{"formula": "spinel ZnGa2O4", "sg": "Fd-3m, cubic", "case": "uniaxially strained by -1.5% along [111]", "xc": "hybrid DFT (HSE06)", "calculated VBM–CBM gap [eV]": 4.42}
{"formula": "SiTe2", "sg": "P2_1/c, monoclinic", "xc": "r2SCAN+rVV10", "mean atoms-in-molecules (AIM) charge on Si [e]": 0.85, "mean atoms-in-molecules (AIM) charge on Te [e]": -0.42}
{"formula": "Y3Ag3TiS8", "sg": "R-3m", "xc": "DFT (r2SCAN)", "shear modulus [GPa]": 14.9, "elastic modulus [GPa]": 41.5, "Poisson ratio": 0.39, "volumetric mass density [g/cm3]": 4.47, "hydrostatic bulk modulus [GPa]": 60.6, "Ranganathan–Ostoja-Starzewski anisotropy index": 10}
{"formula": "ordered BeS0.5Se0.5", "sg": "I-42d, tetragonal", "xc": "DFT (PBEsol)", "ΔHf [eV per atom]": -0.95}
{"formula": "Fe5Pt6Ge", "sg": "Immm, orthorhombic", "xc": "DFT (r2SCAN)", "ΔHf [eV per atom]": -0.33}
{"formula": "GdRu2B2", "sg": "Fddd, orthorhombic", "xc": "DFT (r2SCAN)", "magnetic moment [μB/atom]": 1.40}
{"formula": "Zr2TiN2", "sg": "C2/m, monoclinic", "case": "C_{i} defect", "xc": "DFT (r2SCAN)", "interstitial carbon binding energy [eV]": 0.90, "volume occupied by a single inserted C atom [Å³]": 3.5, "total magnetic moment of the cell with one extra C atom relative to the pristine cell [μ_B]": 0.00}
{"formula": "Ba3CoO5", "sg": "I4/mcm, tetragonal", "xc": "r2SCAN+U", "energy separation to the next valence band of the same spin [eV]": 0.00}
{"formula": "Y3As2", "sg": "Pnma, orthorhombic", "xc": "r2SCAN+rVV10", "cell volume per atom [A^3/atom]": 24.9}
{"formula": "YSc5S6(010) surface", "sg": "C2/m, monoclinic", "case": "t_film = 11.0 Å", "xc": "HISS+SOC", "remark": "doubtful", "near-Fermi-level density of states (DOS, window half-width ≈ 0.2 eV) [states/eV per atom]": 0.328}
{"formula": "orthorhombic AlGaN2 (010) [wurtzite (10-10)] deposited on rhombohedral CaSnF6 (11-20)", "xc": "r2SCAN+rVV10 with HSE06 band edges", "hole barrier from AlGaN2 into CaSnF6 [eV]": 4.27, "electron barrier from CaSnF6 into AlGaN2 [eV]": 0.69}
{"formula": "LuCu6S8", "sg": "Fm-3m", "xc": "SevenNet-l3i5 (machine-learned potential)", "min. optical phonon freq. at Γ (imag. as negative) [cm⁻¹]": 22.68}